Simulation summary

BeHgZn2Se4 (R3m); DFT (r2SCAN); unit cell volume (hexagonal axes, Z = 3): 549.0 Å³; volume per atom: 22.88 Å³
intermetallic Pt3Zn4 (R-3m); hybrid DFT (HSE06); unit cell volume (hexagonal axes): 327.1 Å³; number of atoms in the cell: 21
BaRuAsF (P4/nmm); DFT (r2SCAN); unit cell volume (8 atoms): 164.5 Å³
CdGeN2 (I-42d); DFT (r2SCAN); unit cell volume (Z = 4): 208.8 Å³
KGaTe2 (potassium gallium telluride) (I-42d); hybrid DFT (HSE06); unit cell volume: 590.0 Å³; number of atoms in the cell: 16
1T-TiSe2 (P-3m1); optB88-vdW; unit cell volume: 67.71 Å³; number of atoms in the cell: 3
CsRbF2 (cesium rubidium fluoride) (P4/mmm); PET-OMAD-S (machine-learned potential); unit cell volume: 97.46 Å³; number of formula units Z: 1
SnGeTe2 (P4/mmm); vdW-DF3-opt2; unit cell volume: 118.1 Å³; number of formula units Z: 1